Simulation summary

Task: estimate the DFT-PBE result for trigonal KBaYCl6 (space group P-31c, No. 163).
Answer: volume of the unit cell (Z = 2) 625.7 Å³

Q: What does DFT-r2SCAN give for tetragonal La2MnPt3As4 (space group P-4m2, No. 115)?
A: The volume of the unit cell (Z = 1) is 198.6 Å³.

Task: estimate the Stillinger-Weber (force field) result for orthorhombic Cd2HgZnSe4 (space group Imm2, No. 44).
Answer: unit cell volume 847.8 Å³, number of formula units Z 4 and volume per atom 26.49 Å³

Task: estimate the DFT-r2SCAN result for tetragonal Rh2WGa (space group P4/mmm, No. 123).
Answer: unit cell volume (4 atoms) 56.12 Å³ and volume per atom 14.03 Å³

Task: estimate the DFT-PBEsol result for monoclinic Mn2SbVO6 (space group P21/c, No. 14) (remark: not the ground state).
Answer: cell volume V (Z = 2) 213.4 Å³

Q: What does SevenNet-0 (machine-learned potential) give for MgZnGe2O6 (space group R3)?
A: The unit cell volume (hexagonal axes) is 306.6 Å³ and the number of formula units Z is 3.

Q: What does SevenNet-l3i5 (machine-learned potential) give for Sr2NbTiO6 (space group P4/mmm)?
A: The cell volume V (Z = 1) is 130.2 Å³.

Q: What does DFT-HSE06 give for cubic SnSTe (space group F-43m, No. 216)?
A: The cell volume V is 1394 Å³ and the number of formula units Z is 16.

Q: What does DFT-r2SCAN give for Ti2IrSi2 (space group C2/m)?
A: The cell volume is 298.5 Å³, the number of atoms in the cell is 20 and the volume per atom is 14.92 Å³.

Q: What does DFT-PBEsol give for rhombohedral SrSnSb (space group R3, No. 146)?
A: The volume of the conventional unit cell (hexagonal axes) is 1241 Å³ and the number of atoms in the cell is 36.

Task: estimate the HISS+SOC result for tetragonal Zn3AgCu2 (space group P4/mmm, No. 123) (remark: doubtful: it relaxed to a cell whose proportions differ from the given one's by over 8%).
Answer: unit cell volume (6 atoms) 83.18 Å³

Q: What does PET-OMat-S (machine-learned potential) give for hexagonal CaPd5 (space group P6/mmm, No. 191)?
A: The unit cell volume is 110.5 Å³ and the number of formula units Z is 1.

Q: What does r2SCAN+D3(BJ)-ATM give for monoclinic ZrSnBr8 (space group P2, No. 3)?
A: The cell volume (10 atoms) is 328.4 Å³ and the volume per atom is 32.84 Å³.

Q: What does LAK give for L21-TiNi2Al?
A: The unit cell volume (16 atoms) is 207.2 Å³.

Task: estimate the PET-OMat-S (machine-learned potential) result for fct FePt.
Answer: volume of the conventional unit cell 27.97 Å³ and number of atoms in the cell 2

Q: What does DFT-PBE give for trigonal SnGeSSe (space group P3m1, No. 156)?
A: The unit cell volume is 106.5 Å³ and the number of atoms in the cell is 4.

Task: estimate the DFT-HSE06 result for orthorhombic Na2Ca(O2)2 (space group Fddd, No. 70).
Answer: unit cell volume 814.8 Å³ and number of atoms in the cell 56

Q: What does DFT-r2SCAN give for tetragonal Ca2Cu4Sn3Ge (space group P-4m2, No. 115)?
A: The cell volume V (10 atoms) is 201.2 Å³.

Q: What does r2SCAN+rVV10 give for triclinic La2SiN2S2 (space group P-1, No. 2)?
A: The unit cell volume is 546.3 Å³, the number of formula units Z is 4 and the volume per atom is 19.51 Å³.

Q: What does DFT-r2SCAN give for orthorhombic Ir3Ga (space group Imm2, No. 44)?
A: The unit cell volume is 113.3 Å³ and the number of formula units Z is 2.

Task: estimate the DFT-HSE06 result for In2Al4N5As (space group Cm).
Answer: volume of the conventional unit cell 325.5 Å³ and number of atoms in the cell 24

Task: estimate the DFT-r2SCAN result for cubic Mg3Ir3Si8 (space group F-43m, No. 216).
Answer: volume of the unit cell (Z = 8) 1817 Å³

Q: What does PET-OMat-S (machine-learned potential) give for AgGaSSe (space group I212121)?
A: The cell volume V (Z = 4) is 381.6 Å³ and the volume per atom is 23.85 Å³.

Task: estimate the DFT-PBEsol result for NaCl-type ThN.
Answer: cell volume V (Z = 4) 134.6 Å³

Q: What does DFT-PBEsol give for AgPbSb (space group F-43m)?
A: The cell volume (Z = 4) is 319.0 Å³.

Q: What does DFT-PBE give for orthorhombic HfTiV2Se8 (space group Cmm2, No. 35)?
A: The unit cell volume (24 atoms) is 550.4 Å³ and the volume per atom is 22.94 Å³.

Task: estimate the MS2 result for marcasite RuP2.
Answer: unit cell volume 86.76 Å³, number of atoms in the cell 6 and volume per atom 14.46 Å³

Q: What does DFT-r2SCAN give for tetragonal LaNiZnGe2 (space group I4mm, No. 107)?
A: The conventional cell volume is 184.8 Å³, the number of formula units Z is 2 and the volume per atom is 18.48 Å³.

Task: estimate the DFT-PBEsol result for rhombohedral LiNbSe3 (space group R-3c, No. 167).
Answer: unit-cell volume (hexagonal axes) 659.5 Å³ and number of formula units Z 6

Q: What does DFT-r2SCAN give for hexagonal Mg2Fe3Ga (space group P63/mmc, No. 194)?
A: The conventional cell volume is 181.4 Å³, the number of atoms in the cell is 12 and the volume per atom is 15.12 Å³.

Task: estimate the DFT-PBEsol result for PdSbTe (space group P213).
Answer: unit cell volume (12 atoms) 278.5 Å³

Q: What does PET-MAD-S 1.6 (machine-learned potential) give for Tl2LiGaF6 (space group Fm-3m)?
A: The cell volume (40 atoms) is 549.4 Å³.